Calculated properties

LaGdO2 (space group R-3m), (10-11) surface by r2SCAN → surface energy 1.08 J/m²
Ca₂Al₆O₁₁ (calcium aluminum oxide) (space group Pnnm, #58), (301) surface plane by r2SCAN (remark: may be polar) → surface energy 1.80 J/m²
Fe₂Zr₃Si₄ (iron zirconium silicide) (space group C2/m, #12), (010) surface plane, 7.8 Å thick layer by LDA (remark: doubtful: it includes the strain energy of another functional's geometry) → surface energy 2.65 J/m²
Zr₆TaSbO₁₇(100) (space group Ima2, #46) by r2SCAN → surface energy 2.49 J/m²